First-principles data

According to r²SCAN with HSE06 band edges, Sn on Zn's site in ilmenite-type ZnSnO3 [R-3] (in the growth that favours it most) (remark: further charges may be stable) has a defect formation energy of the +2 charge state for E_F at the valence band edge of -5.73 eV and a defect formation energy of the +1 charge state for E_F at the valence band edge of -2.44 eV.
At the r²SCAN with HSE06 band edges level, a substitutional Cl impurity at the O site (Cl_{O}) in brannerite-type magnesium metavanadate [No. 12] (Wyckoff position 4i (0.35, 0, 0.89), at the chemical potential limit that most favours the defect) shows a defect formation energy of the +1 charge state for E_F at the valence band edge of -1.29 eV and a defect formation energy of the 0 charge state for E_F at the valence band edge of 1.36 eV.
According to r²SCAN with HSE06 band edges, a substitutional Mg impurity at the Ga site (MgGa) in ordered GaAs0.75P0.25 [No. 215] (defect formation energy minimized over growth conditions) has a defect formation energy of the 0 charge state for E_F at the valence band edge of 1.13 eV and a defect formation energy of the -1 charge state for E_F at the valence band edge of 1.16 eV.
At the r²SCAN with HSE06 band edges level, the Cd vacancy (VCd) in CdCu2S2SiTe2 [No. 42] (defect formation energy minimized over growth conditions) shows a defect formation energy of the 0 charge state for E_F at the valence band edge of 1.28 eV, a defect formation energy of the -1 charge state for E_F at the valence band edge of 1.33 eV and a defect formation energy of the -2 charge state for E_F at the valence band edge of 1.54 eV.
According to r²SCAN with HSE06 band edges, the Ge self-interstitial (Ge_{i}) in BeGeN2 [No. 122] (in equilibrium with the competing phases the host would decompose into) has a defect formation energy of the -2 charge state for E_F at the valence band edge of 18.91 eV.
At the r²SCAN with HSE06 band edges level, the Mo vacancy (VMo) in Ag2Mo2O7 (disilver dimolybdate) [No. 2] (2i site, fractional coordinates 0.33, 0.32, 0.75, in equilibrium with the competing phases the host would decompose into) (remark: further charges may be stable) shows a defect formation energy of the -1 charge state for E_F at the valence band edge of 5.43 eV, a defect formation energy of the -2 charge state for E_F at the valence band edge of 6.79 eV, a defect formation energy of the -3 charge state for E_F at the valence band edge of 9.43 eV, a defect formation energy of the -4 charge state for E_F at the valence band edge of 12.09 eV and a defect formation energy of the -5 charge state for E_F at the valence band edge of 13.86 eV.
At the r²SCAN with HSE06 band edges level, a substitutional N impurity at the O site (NO) in SrSiO3 (strontium metasilicate) [No. 221] (defect formation energy minimized over growth conditions) shows a defect formation energy of the +1 charge state for E_F at the valence band edge of 1.11 eV, a defect formation energy of the 0 charge state for E_F at the valence band edge of 2.42 eV and a defect formation energy of the -1 charge state for E_F at the valence band edge of 4.59 eV.
At the r²SCAN with HSE06 band edges level, the Si self-interstitial (Si_{i}) in chalcopyrite magnesium silicon diphosphide (defect formation energy minimized over growth conditions) (remark: further charges may be stable) shows a defect formation energy of the +2 charge state for E_F at the valence band edge of 1.50 eV, a defect formation energy of the +1 charge state for E_F at the valence band edge of 2.42 eV and a defect formation energy of the 0 charge state for E_F at the valence band edge of 3.34 eV.
At the r²SCAN+rVV10 with HSE06 band edges level, the Se vacancy (VSe) in Cd2SSe2Zn [No. 36] (defect formation energy minimized over growth conditions) shows a defect formation energy of the +2 charge state for E_F at the valence band edge of -0.41 eV, a defect formation energy of the +1 charge state for E_F at the valence band edge of 0.97 eV, a defect formation energy of the 0 charge state for E_F at the valence band edge of 1.33 eV, a defect formation energy of the -1 charge state for E_F at the valence band edge of 3.95 eV and a defect formation energy of the -2 charge state for E_F at the valence band edge of 6.31 eV.
At the r²SCAN with HSE06 band edges level, a substitutional Si impurity at the B site (SiB) in B2S6Sr3 [No. 15] (defect formation energy minimized over growth conditions) shows a defect formation energy of the +1 charge state for E_F at the valence band edge of 0.09 eV, a defect formation energy of the 0 charge state for E_F at the valence band edge of 1.87 eV and a defect formation energy of the -1 charge state for E_F at the valence band edge of 4.10 eV.
At the r²SCAN with HSE06 band edges level, interstitial H in tetragonal SiS2 [I-42d] (in the growth that favours it most) shows a defect formation energy of the +1 charge state for E_F at the valence band edge of -0.43 eV, a defect formation energy of the 0 charge state for E_F at the valence band edge of 2.94 eV and a defect formation energy of the -1 charge state for E_F at the valence band edge of 4.75 eV.
According to r²SCAN with HSE06 band edges, H in an interstitial position (H_{i}) in Ba3NaO6Ta [No. 167] (defect formation energy minimized over growth conditions) has a defect formation energy of the +1 charge state for E_F at the valence band edge of -1.67 eV and a defect formation energy of the -1 charge state for E_F at the valence band edge of 4.86 eV.
At the r²SCAN+rVV10 with HSE06 band edges level, a substitutional Ba impurity at the Rb site (BaRb) in rock-salt rubidium hydride (in equilibrium with the competing phases the host would decompose into) (remark: further charges may be stable) shows a defect formation energy of the +1 charge state for E_F at the valence band edge of -2.15 eV.
At the r²SCAN with HSE06 band edges level, F on O's site in BaGeOF4 [Pbcm] (in the growth that favours it most) shows a defect formation energy of the +1 charge state for E_F at the valence band edge of -2.72 eV, a defect formation energy of the 0 charge state for E_F at the valence band edge of 1.99 eV and a defect formation energy of the -1 charge state for E_F at the valence band edge of 6.11 eV.
At the r²SCAN with HSE06 band edges level, the Al self-interstitial (Al_{i}) in SrAl2S4 (strontium thioaluminate) [No. 70] (defect formation energy minimized over growth conditions) shows a defect formation energy of the +3 charge state for E_F at the valence band edge of -3.65 eV, a defect formation energy of the +2 charge state for E_F at the valence band edge of -2.03 eV, a defect formation energy of the +1 charge state for E_F at the valence band edge of -0.33 eV, a defect formation energy of the 0 charge state for E_F at the valence band edge of 3.37 eV, a defect formation energy of the -1 charge state for E_F at the valence band edge of 6.22 eV and a defect formation energy of the -2 charge state for E_F at the valence band edge of 11.18 eV.
At the r²SCAN with HSE06 band edges level, F on S's site in AgZnPS4 [Pna21] (site 4a at 0.17 0.95 0.85, in the growth that favours it most) shows a defect formation energy of the +1 charge state for E_F at the valence band edge of -0.24 eV, a defect formation energy of the 0 charge state for E_F at the valence band edge of 1.93 eV and a defect formation energy of the -1 charge state for E_F at the valence band edge of 3.50 eV.
At the r²SCAN with HSE06 band edges level, O on N's site in Ca3AlN3 [P21/c] (site 4e at 0.34 0.07 0.68, in the growth that favours it most) shows a defect formation energy of the +1 charge state for E_F at the valence band edge of -1.13 eV.
According to r²SCAN+rVV10 with HSE06 band edges, the Cu vacancy (VCu) in CdCu2Se3SnTe [No. 8] (defect formation energy minimized over growth conditions) has a defect formation energy of the 0 charge state for E_F at the valence band edge of 0.53 eV and a defect formation energy of the -1 charge state for E_F at the valence band edge of 0.57 eV.
At the r²SCAN with HSE06 band edges level, a substitutional Sc impurity at the Zr site (ScZr) in ferroelectric orthorhombic zirconium oxide (defect formation energy minimized over growth conditions) (remark: further charges may be stable) shows a defect formation energy of the -1 charge state for E_F at the valence band edge of 2.60 eV.
According to r²SCAN with HSE06 band edges, a substitutional Al impurity at the Si site (AlSi) in BaO7Si2Zn2 [No. 63] (defect formation energy minimized over growth conditions) (remark: further charges may be stable) has a defect formation energy of the +1 charge state for E_F at the valence band edge of 2.31 eV, a defect formation energy of the 0 charge state for E_F at the valence band edge of 2.04 eV and a defect formation energy of the -1 charge state for E_F at the valence band edge of 3.78 eV.
According to r²SCAN with HSE06 band edges, a Sr-on-Mg antisite (SrMg) in MgO6Sr2Te [No. 12] (defect formation energy minimized over growth conditions) has a defect formation energy of the 0 charge state for E_F at the valence band edge of 2.14 eV and a defect formation energy of the -2 charge state for E_F at the valence band edge of 11.53 eV.
According to r²SCAN+rVV10 with HSE06 band edges, the H vacancy (VH) in C4H4BrN2NaO3 [No. 15] (8f site at (0.21, 0.04, 0.23), in equilibrium with the host's decomposition products) has a defect formation energy of the +1 charge state for E_F at the valence band edge of -0.01 eV, a defect formation energy of the 0 charge state for E_F at the valence band edge of 0.28 eV and a defect formation energy of the -1 charge state for E_F at the valence band edge of 2.78 eV.
According to r²SCAN with HSE06 band edges, N on S's site in IrSbS [Pbca] (in the growth that favours it most) has a defect formation energy of the +1 charge state for E_F at the valence band edge of 2.96 eV, a defect formation energy of the 0 charge state for E_F at the valence band edge of 3.52 eV and a defect formation energy of the -1 charge state for E_F at the valence band edge of 4.18 eV.
At the r²SCAN with HSE06 band edges level, the O vacancy (VO) in sillimanite (Al2O5Si) [No. 62] (Wyckoff 4c, x = 0.0, y = 0.25, z = 0.52, in the chemical potential limit that most favors the defect) (remark: further charges may be stable) shows a defect formation energy of the +2 charge state for E_F at the valence band edge of -6.06 eV, a defect formation energy of the +1 charge state for E_F at the valence band edge of -1.64 eV and a defect formation energy of the 0 charge state for E_F at the valence band edge of 1.39 eV.